DFT results

| Compound | Symmetry | Functional | Remark | Result |
|---|---|---|---|---|
| trigonal TiTaC (titanium tantalum carbide) | P3m1 | r2SCAN | - | cell volume V 40.31 Å³; number of formula units Z 1 |
| La5I | P-3m1 | r2SCAN | - | cell volume V (Z = 1) 228.1 Å³; volume per atom 38.01 Å³ |
| Mg2ZnCd3Se3Te3 | Cm | r2SCAN | - | cell volume V 722.1 Å³; number of atoms in the cell 24; volume per atom 30.09 Å³ |
| rhombohedral TlInSSe | R3m | AM05 | - | cell volume V (hexagonal axes, Z = 3) 302.1 Å³ |
| trigonal HfNbAlC (hafnium niobium aluminum carbide) | P-3m1 | r2SCAN | - | cell volume V (Z = 2) 123.8 Å³ |
| Bi2OS2 | Cmcm | r²SCAN+D4 | - | cell volume V 436.4 Å³; number of formula units Z 4 |
| AgBSi | P63/mmc | MACE-MPA-0 (machine-learned potential) | doubtful: it relaxed to a cell whose proportions differ from the given one's by over 8% | cell volume V 85.26 Å³; number of formula units Z 2 |
| hexagonal KBaMo₆Te₆ (potassium barium molybdenum telluride) | P-6 | r²SCAN+SOC | - | cell volume V 375.2 Å³; number of formula units Z 1; volume per atom 26.80 Å³ |
| trigonal lithium indium telluride | P-3m1 | GAM | - | cell volume V (Z = 1) 120.9 Å³ |
| tetragonal Li₃Ag intermetallic | I4/mmm | PW91 | - | cell volume V (8 atoms) 134.9 Å³ |
| InSb-IV | Cmcm | r2SCAN | - | cell volume V (Z = 12) 689.4 Å³ |
| Cs2PO3F | Pnma | r2SCAN | - | cell volume V (Z = 4) 584.8 Å³ |
| hexagonal CaSb (calcium antimonide) | P6₃/mmc | r2SCAN | - | cell volume V (Z = 2) 129.8 Å³ |
| tetragonal Na₂CdCl₂Br₂ | I4/mmm | SOGGA | - | cell volume V 393.4 Å³; number of formula units Z 2; volume per atom 28.10 Å³ |
| ferroelectric lithium tantalate | - | LAK | - | cell volume V (hexagonal axes, 30 atoms) 320.4 Å³; volume per atom 10.68 Å³ |
| triclinic Rb₃AgAu₂C₆N₆ | P-1 | PET-OMat-S (machine-learned potential) | - | cell volume V 496.5 Å³; number of atoms in the cell 18; volume per atom 27.58 Å³ |